formula & space group & functional & thermal expansion along c at 300 K by a learned potential [10⁻⁶/K] \\
\hline
V3Cr2B6 & Cmmm & a learned potential, quasi-harmonic to first order, on a structure that the potential relaxed and DFT didn't & 8.0 \\
rhombohedral Al$_{4}$B$_{6}$O$_{15}$ & R3 & a learned potential, quasi-harmonic to first order, on a structure that the potential relaxed and DFT didn't & 0.1 \\